Computed values

Ca$_{3}$CrReSe$_{7}$ (I4mm) by DFT-PBEsol (remark: another spin order may be lower) → total magnetic moment 3.48 μB/formula unit
titanium tetrafluoride (I4/mmm) by r2SCAN+U+rVV10 → total spin moment 0.00 μB per formula unit
NbSiO$_{4}$ (P1) by DFT-r2SCAN → magnetic moment per formula unit 0.01 μB
Ta$_{2}$Mn$_{3}$Fe (Cmcm) by DFT-r2SCAN → net magnetic moment 1.73 μB/formula unit
SmPdP (P6$_{3}$/mmc) by DFT-PBEsol (remark: other calculations of this phase find no net moment) → magnetic moment 5.44 μB/formula unit
AgBiOI2 (P4/nmm) by r2SCAN+rVV10 → magnetic moment 0.00 μB per formula unit
V$_{3}$Si$_{2}$O$_{8}$ (Cmce) by r2SCAN+U+rVV10 → total magnetic moment 0.00 μB/formula unit
Mg3OsH6 (Cm) by DFT-r2SCAN → total spin moment per formula unit 0.00 μB
Ca$_{2}$PbI$_{6}$ (R-3m) by r2SCAN+rVV10 → magnetic moment per formula unit 0.00 μB
Y$_{8}$MnFe$_{4}$Sc$_{2}$GaO$_{24}$ (P2$_{1}$/c) by DFT-r2SCAN → total spin moment 4.0 μB per formula unit
Nb$_{2}$Ni$_{8}$TlBi$_{2}$ (I4/mmm) by DFT-r2SCAN → magnetic moment 0.00 μB/formula unit
Th2IrAu (R-3m) by DFT-r2SCAN → net magnetic moment 0.00 μB per formula unit